DFT results

- TlScO2 (R-3m, No. 166): DFT-r2SCAN density 8.01 g/cm³, energy above competing phases 106 meV/atom, cohesive energy 5.50 eV/atom
- Sc2Nb2CuP4 (P-6m2): DFT-r2SCAN density 5.20 g/cm³, energy above competing phases 138 meV/atom, cohesive energy 5.37 eV/atom, states at Fermi level 0.34 per eV per atom
- BaC (C2/m, No. 12): r²SCAN+rVV10 density 3.66 g/cm³, cohesive energy 5.05 eV/atom, states at Fermi level 0.65 per eV per atom
- Ti3ZnB4 (P-6m2, No. 187): DFT-r2SCAN density 4.91 g/cm³, energy above competing phases 66 meV/atom, cohesive energy 5.88 eV/atom, states at Fermi level 0.29 per eV per atom
- NiSc2RuTe2 (I-42d, No. 122): r²SCAN+rVV10 density 7.17 g/cm³, energy above competing phases 83 meV/atom, cohesive energy 5.06 eV/atom
- RuSb2Te (Immm): DFT-r2SCAN density 7.69 g/cm³, cohesive energy 3.67 eV/atom, states at Fermi level 0.05 per eV per atom
- Os3C4O4I8 (C2/m, No. 12): r²SCAN+D3 density 5.39 g/cm³, states at Fermi level 0.19 per eV per atom
- dilithium hydrogen phosphate (Li2HPO4) (P21, No. 4): DFT-r2SCAN density 2.18 g/cm³, energy above competing phases 30 meV/atom, cohesive energy 4.77 eV/atom
- Ba3H2S2Br4 (R3m, No. 160): r²SCAN+rVV10 density 3.89 g/cm³, cohesive energy 3.99 eV/atom
- ZrAuZn (P63/mmc, No. 194): DFT-r2SCAN density 11.17 g/cm³, energy above competing phases -12 meV/atom, cohesive energy 4.04 eV/atom, states at Fermi level 0.45 per eV per atom
- half-Heusler LiCdSb: DFT-r2SCAN density 6.06 g/cm³, cohesive energy 1.99 eV/atom, states at Fermi level 0.472 per eV per atom
- ScOs2 (Fd-3m, No. 227): DFT-r2SCAN density 14.22 g/cm³, energy above competing phases 74 meV/atom, cohesive energy 7.10 eV/atom, states at Fermi level 0.99 per eV per atom